Simulation summary

1. YTaAs2O12S [No. 9]: DFT (r2SCAN) total magnetic moment per formula unit 0.00 μB
2. Fe2Y4Cd3 [No. 10]: DFT-LDA (remark: another spin order may be lower) magnetic moment 2.51 μB/formula unit
3. FeMn [No. 221]: WC (remark: other calculations of this phase find no net moment) net magnetic moment 3.00 μB per formula unit
4. CoMn3 [No. 71]: DFT (r2SCAN) (remark: the magnetic order is undecided) magnetic moment 0.00 μB per formula unit
5. VTl2NaO4 [No. 11]: r²SCAN+rVV10 net moment 0.00 μB/formula unit
6. TiNiF8 [No. 44]: r²SCAN+rVV10 total magnetic moment 0.00 μB per formula unit
7. NiCoFe2 [No. 123]: DFT (r2SCAN) net moment per formula unit 8.54 μB
8. Lu2Se3 [No. 60]: r²SCAN+rVV10 magnetic moment 0.00 μB/formula unit